Computed values

r2SCAN with spin–orbit coupling gives CaCsHF$_2$ [P4/mmm, tetragonal] a valence spin splitting of 0.00 meV, a valence spin splitting coefficient α of 0.00 eV Å, a conduction spin splitting of 0.00 meV and a conduction spin splitting coefficient α of 0.00 eV Å.
HSE06 predicts that InCrO2 [R-3m] (+1.5% biaxial strain in the (11-20) plane) has a net magnetic moment of 0.75 μB/atom.
r2SCAN+rVV10 predicts that ScAgBaTe$_3$ [P2$_1$/m, monoclinic] has an elastic constant (C46) of -1.5 GPa.
DD-RSH-CAM gives Au on the Al site in aluminum nitride an emission width at 300 K (hole capture at charge -2) of 0.53 eV.
r2SCAN gives L21 Zn$_2$AuCu a reflectance (450 nm) of 49 %, a reflectance (550 nm) of 60 %, a reflectance (633 nm) of 94 % and a reflectance (650 nm) of 94 %.
r2SCAN predicts that InBiSr$_2$O$_6$ [P2$_1$/c, monoclinic] has a strongest infrared line of 257 cm-1, a strongest infrared line's intensity of 948 km/mol, a total infrared intensity of 6999 km/mol and a highest polar longitudinal frequency of 638 cm-1.
r2SCAN+rVV10 gives HfZnCs$_2$S$_4$ [Fddd, orthorhombic] a distance to the next valence band of 0.00 eV.
r2SCAN gives Zr8ZnC4 [I4/m] an electrons per atom (filled shells, Zr 4d) of 2.9, a band centre from the Fermi level (filled shells, Zr 4d) of -2.08 eV, an electrons per atom (filled shells, Zn 3d) of 10, a band centre from the Fermi level (filled shells, Zn 3d) of -6.68 eV, an electrons per atom (filled shells, C 2p) of 3.3 and a band centre from the Fermi level (filled shells, C 2p) of -3.10 eV.
r2SCAN predicts that Zn$_2$MgO$_3$ [Cc, monoclinic] has a mean on site force constant (Mg) of 219 N/m, a mean on site force constant (Zn) of 176 N/m and a mean on site force constant (O) of 209 N/m.
r2SCAN gives Zr2TaRh3 [Immm] a states at the Fermi level of 0.41 per eV per atom.
r2SCAN gives BiPd$_3$Ca$_2$ [R-3m, rhombohedral] a shear modulus of 29.6 GPa, a Young's modulus of 79.6 GPa, a Poisson ratio of 0.34, a density of 7.97 g/cm³, a hydrostatic bulk modulus of 83.8 GPa and a universal anisotropy index of 0.63.
LDA gives thallium tin triiodide [R-3, rhombohedral] an elastic constant C33 of 16.46 GPa, an elastic constant C44 of 4.61 GPa, a Poisson's ratio (Hill average) of 0.438, a longitudinal speed of sound in a polycrystal of 1.880 km/s, a transverse speed of sound in a polycrystal of 0.625 km/s and an elastic Debye temperature of 61.05 K.
r2SCAN gives AlCaAsO [P6$_3$mc, hexagonal] an elastic constant (C11) of 148 GPa, an elastic constant (C12) of 48.4 GPa, an elastic constant (C13) of 40.9 GPa, an elastic constant (C33) of 116 GPa and an elastic constant (C44) of 43.7 GPa.
r2SCAN predicts that Ga$_{12}$PdMg$_3$ [P4/mmm, tetragonal] has a volume of 17.3 Å³/atom.
PET-MAD-S 1.6+D3(BJ) (machine-learned potential) gives Cu$_2$Cd$_2$Ca$_3$As$_4$ [P-3m1, trigonal] (-2.25% isotropic strain within the (11-20) plane) a volume of 20.5 Å³/atom.
r2SCAN predicts that CuPdNb$_3$ [I4mm, tetragonal] has an electrons per atom (filled shells, Nb 4d) of 4.2, a band centre from the Fermi level (filled shells, Nb 4d) of -2.02 eV, an electrons per atom (filled shells, Pd 4d) of 9.2, a band centre from the Fermi level (filled shells, Pd 4d) of -3.54 eV, an electrons per atom (filled shells, Cu 3d) of 9.7 and a band centre from the Fermi level (filled shells, Cu 3d) of -3.11 eV.